DFT results

Compound  Space group  Theory  Result
monoclinic In$_5$P$_3$As$_2$  C2, No. 5  GGA-PBEsol  volume of the unit cell 529.5 Å³; number of formula units Z 2
tetragonal strontium tin oxide  I4/mcm, No. 140  rigid-ion Morse (force field)  volume of the unit cell 267.6 Å³; number of atoms in the cell 20
antiperovskite Sr$_3$SnO  -  MACE-MPA-0 (machine-learned potential)  volume of the unit cell (Z = 1) 137.4 Å³
tetragonal InTi$_5$O$_4$Te$_2$  P4/mmm, No. 123  r²SCAN  volume of the unit cell 203.5 Å³; number of atoms in the cell 12
half-Heusler HfPtGe  F$\bar{4}$3m, No. 216  LDA  volume of the unit cell 223.2 Å³; number of formula units Z 4
cubic ZnSnF$_6$ (zinc hexafluorostannate)  Fm$\bar{3}$m, No. 225  r²SCAN  volume of the unit cell 503.7 Å³; number of atoms in the cell 32
EuCd11  I41/amd  r²SCAN  volume of the unit cell 1094 Å³; number of atoms in the cell 48; volume per atom 22.80 Å³
L10 manganese aluminum  -  r²SCAN  volume of the unit cell 27.78 Å³; number of formula units Z 1; volume per atom 13.89 Å³